Calculated properties

Calculations on AgNCO (Cmcm) (at 2 GPa) with PBEsol+D3 yield a calculated minimum direct band gap of 1.993 eV.
With GW (G0W0 from r2SCAN), we obtain for CTe2 (Pbcn) (at 0.5 GPa) a calculated minimum direct band gap of 1.910 eV.
With HSE06, we obtain for CsNaZn2P2 (P-3m1) a calculated minimum direct band gap of 1.592 eV.
With HSE06, we obtain for K4ZnSb2 (R-3m) a calculated minimum direct band gap of 1.484 eV.
Calculations on calcium ferrite-type CaAl2O4 (Pnma) with HSE06 yield a calculated minimum direct band gap of 6.787 eV.
With r2SCAN+SOC, we obtain for Ba4SSe3 (Cmmm) a calculated minimum direct band gap of 2.295 eV.
Calculations on CsNaS (R-3m) with RS-DDH yield a calculated minimum direct band gap of 3.888 eV.
Calculations on Ga2AlN2P (Imm2) with HSE06 yield a calculated minimum direct band gap of 1.271 eV and a median ħω of optical transitions of 7.011 eV.